First-principles data

At the DFT (r2SCAN) level, thorium nitride chloride (P4/nmm, No. 129) shows a unit cell volume of 117.2 Å³, a number of formula units Z of 2 and a volume per atom of 19.54 Å³.